{"formula": "NaLa2TaO6", "sg": "R-3", "xc": "r2SCANh", "calculated band gap [eV]": 5.58}
{"formula": "MnPd2F6", "sg": "P-31m", "xc": "HSE06", "calculated band gap [eV]": 2.80}
{"formula": "BSeF", "sg": "Amm2", "xc": "r2SCAN+rVV10", "calculated band gap [eV]": 2.37}
{"formula": "InGa4As4P", "sg": "I-4", "xc": "HSE06", "calculated band gap [eV]": 1.36}